At the HSE06 level, MgRb2Sb2Tl [Ibam, No. 72] shows a calculated energy gap of 0.00 eV. According to r2SCAN, a (10-10) slab of Ga2Ir3Y [P6/mmm, No. 191] (Ga termination above 2 Ir) has an electron work function of 4.72 eV. According to HSE06 + spin-orbit coupling, the interface of In0.1875Al0.375Ga0.4375As with GaAsSb (Sb fraction 0.1875), strained to GaAs (001) has a conduction band offset E_c(GaAs0.8125Sb0.1875) − E_c(In0.1875Al0.375Ga0.4375As) of -0.166 eV, a valence band offset E_v(In0.1875Al0.375Ga0.4375As) − E_v(GaAs0.8125Sb0.1875) of -0.445 eV, a calculated energy gap of In0.1875Al0.375Ga0.4375As of 1.60 eV and a calculated energy gap of GaAs0.8125Sb0.1875 of 0.989 eV. At the r2SCAN level, Au3CuY3 [Imm2, No. 44] shows an avg. Bader charge (Y) of 1.75 e, an avg. Bader charge (Cu) of -0.57 e and an avg. Bader charge (Au) of -1.56 e. At the HSE06 level, SrMg2Ag2Sn2 [R-3m] shows a calculated energy gap of 0.00 eV. According to r2SCAN+rVV10 with HSE06 band edges, a tetragonal CuInS2(110)/SiC(110) [F-43m] heterostructure has a valence band offset E_v(CuInS2) − E_v(SiC) of 0.940 eV and a conduction band offset E_c(CuInS2) − E_c(SiC) of -0.0951 eV. According to r2SCAN, Ga3Pt2Zn [Pmc2_1, No. 26] has an EFG tensor eigenvalue V_zz for Zn of 4.25 ×10²¹ V/m², an electric field gradient asymmetry η at the zinc nucleus of 0.92, an abs(C_Q) for Zn of 12.5 MHz and a position of the highest-frequency peak in the zinc NQR spectrum of 3.36 MHz. According to r2SCAN+D3(BJ)-ATM, a Ti-on-Sc substitution in a sheet of scandium iodide (ScI3) (1 of 8 replaced) has an energy of substitution of 2.07 eV. According to r2SCAN, ε-indium sulfide (absolute temperature 600 K) has a median phonon MFP for thermal transport of 23 nm, a median group velocity of heat-carrying phonons of 2.3 km s⁻¹ and a median relaxation time τ of the heat carriers of 8.0 ps. At the r2SCAN+rVV10 level, P4SiSr4 [P4_2/nmc, No. 137] (absolute temperature 600 K) shows a median phonon MFP for thermal transport of 41 nm, a median group velocity of heat-carrying phonons of 2.8 km s⁻¹ and a median relaxation time τ of the heat carriers of 13 ps. According to r2SCAN, YAuZn [P-62m] has a nearest-neighbour Au–Zn distance of 2.70 Å and a nearest-neighbour Y–Au distance of 2.98 Å. According to r2SCAN, a (0001) slab of AsP2Sc3 [P-3m1, No. 164] (half a plane of As termination above Sc) has an electron work function of 5.50 eV. According to r2SCAN, Cu3SeTe3V [R3m, No. 160] has a calculated direct band gap with SOC of 1.07 eV. According to r2SCAN+U, Cu3F12K2Rh [P-1, No. 2] has a mean K Bader volume of 20.2 Å^3, a mean Cu Bader volume of 9.3 Å^3, a mean Rh Bader volume of 10.6 Å^3 and a mean F Bader volume of 14.2 Å^3. At the r2SCAN level, Ba10CaY4Cu15O35 [P-1] shows a net spin moment of 0.00 μB/atom. At the r2SCAN+rVV10 level, Cs2ZrAs2 [Ibam] shows a pressure derivative of the band gap of -58.2 meV/GPa, a calculated bandgap volume deformation potential α_V of 1.24 eV, a calculated change in the smallest direct energy gap per unit volumetric strain of 1.24 eV and a bulk modulus of elasticity of 21.3 GPa. According to r2SCAN+rVV10, Ag2I8Th [C2/m, No. 12] has an I–I nearest-neighbor distance of 2.73 Å, a nearest-neighbour Ag–I distance of 2.76 Å and a nearest-neighbour Th–I distance of 3.07 Å. According to r2SCAN+rVV10, C24H18Cl4Mn2N12 [P-1, No. 2] has a stiffness coefficient c24 of 1.6 GPa, a stiffness coefficient c25 of 1.0 GPa, a stiffness coefficient c26 of -0.1 GPa, a stiffness coefficient c34 of 0.5 GPa, a stiffness coefficient c35 of 5.9 GPa and a stiffness coefficient c36 of -1.4 GPa. At the PBEsol+D3 level, I6LiRbTe [P312, No. 149] (remark: doubtful: it relaxed to a cell whose proportions differ from the given one's by over 8%) shows an electron band mass of 0.69 m_0. According to r2SCAN, a neutral B vacancy in Co23B6 [Fm-3m] (B-rich) has a defect formation energy without geometry optimisation of 1.67 eV and a net magnetic moment change Δμ of 2.4 μB. According to LDA, a sheet of RhClI2 [C2/m] (1 layer) has a surface ionization potential (IP) of 5.62 eV. According to HSE06, F6NiTi [R-3, No. 148] has a calculated energy gap of 5.09 eV. At the r2SCAN level, AgAuO2 [P2_1/c, No. 14] shows a ratio of bulk modulus to shear modulus of 3.75, a longitudinal sound velocity of 3.33 km s⁻¹, a speed of sound (transverse waves) of 1.48 km s⁻¹, a Debye velocity of 1.66 km s⁻¹, a Debye temp. of 203 K and a minimum lattice contribution to the thermal conductivity of 0.59 W/m-K. According to HSE06 + spin-orbit coupling, p-type carriers in ordered ZnSnAs1.5P0.5 [C2, No. 5] has a (S²σ/τ)_max at T = 300 K subject to abs(S) ≥ 100 μV/K of 6.5 ×10¹⁰ W/(m K² s) and a (S²σ/τ)_max at T = 600 K subject to abs(S) ≥ 100 μV/K of 28 ×10¹⁰ W/(m K² s).